Within r²SCAN+rVV10, Ba3SbP (Cmmm) is found to have an electron occupation of the 5p subshell per barium atom of 6.0, a mean energy of the filled barium 5p states measured from the valence band edge of -13.89 eV, an electron occupation of the 5s subshell per antimony atom of 1.8, a mean energy of the filled antimony 5s states measured from the valence band edge of -8.13 eV, an electron occupation of the 5p subshell per antimony atom of 4.9 and a mean energy of the filled antimony 5p states measured from the valence band edge of -1.34 eV.
SrCa3Au4 (P4/mmm) was studied in DFT (r2SCAN), where its electron occupation of the 5d subshell per gold atom equals 9.9 and its centroid of the occupied Au 5d PDOS (EF = 0) equals -4.70 eV.
Within DFT (r2SCAN), Hf2MnPd9 (P4/mmm) is found to have an electron occupation of the 5d subshell per hafnium atom of 2.7, a centroid of the occupied Hf 5d PDOS (EF = 0) of -3.19 eV, an electron occupation of the 3d subshell per manganese atom of 5.4, a centroid of the occupied Mn 3d PDOS (EF = 0) of -2.95 eV, an electron occupation of the 4d subshell per palladium atom of 9.3 and a centroid of the occupied Pd 4d PDOS (EF = 0) of -2.93 eV.
La3YPt4 (P-1) was studied in DFT (r2SCAN), where its electron occupation of the 5d subshell per platinum atom equals 9.0 and its centroid of the occupied Pt 5d PDOS (EF = 0) equals -3.40 eV.
Ru2MoGa (P4/mmm) was studied in DFT (r2SCAN), where its electron occupation of the 4p subshell per gallium atom equals 2.1 and its centroid of the occupied Ga 4p PDOS (EF = 0) equals -4.27 eV.
La3ZnGa2 (P4/mmm) was studied in DFT (r2SCAN), where its electron occupation of the 5d subshell per lanthanum atom equals 2.3, its centroid of the occupied La 5d PDOS (EF = 0) equals -1.73 eV, its electron occupation of the 4f subshell per lanthanum atom equals 0.2, its centroid of the occupied La 4f PDOS (EF = 0) equals -0.90 eV, its electron occupation of the 3d subshell per zinc atom equals 9.9 and its centroid of the occupied Zn 3d PDOS (EF = 0) equals -7.17 eV.
Cs3HgSn4 (Pmmn) was studied in DFT (r2SCAN), where its electron occupation of the 5p subshell per cesium atom equals 6.0, its centroid of the occupied Cs 5p PDOS (EF = 0) equals -10.55 eV, its electron occupation of the 5d subshell per mercury atom equals 9.9, its centroid of the occupied Hg 5d PDOS (EF = 0) equals -8.05 eV, its electron occupation of the 5s subshell per tin atom equals 1.7 and its centroid of the occupied Sn 5s PDOS (EF = 0) equals -7.15 eV.
Pr2BiN (P4/nmm) was studied in r²SCAN+rVV10, where its electron occupation of the 5d subshell per praseodymium atom equals 1.7, its centroid of the occupied Pr 5d PDOS (EF = 0) equals -2.45 eV, its electron occupation of the 6s subshell per bismuth atom equals 1.7, its centroid of the occupied Bi 6s PDOS (EF = 0) equals -10.41 eV, its electron occupation of the 6p subshell per bismuth atom equals 3.8 and its centroid of the occupied Bi 6p PDOS (EF = 0) equals -1.84 eV.